Computed values

1. monoclinic Rh₂Ti₂SbAs in #6: r²SCAN elastic constant C11 255 GPa, elastic constant C12 114 GPa, elastic constant C13 114 GPa, elastic constant C22 248 GPa, elastic constant C23 122 GPa, elastic constant C33 247 GPa
2. monoclinic Fe₂O₃ in #15: r2SCAN+U net magnetic moment μ 0.50 μB/atom; vs experimental value: Fe2O3 (γ (maghemite)): saturation moment per atom = 0.478 μB
3. BaLaZrN3 in P21/m: r²SCAN Ba-projected ⟨ωph⟩ 99 1/cm, La-projected ⟨ωph⟩ 128 1/cm, Zr-projected ⟨ωph⟩ 214 1/cm, N-projected ⟨ωph⟩ 374 1/cm
4. Hf2ZrAl3 in Cmmm, on the lattice of Hf2ZrIn3: r²SCAN min. optical phonon freq. at Γ (imag. as negative) 109.4 1/cm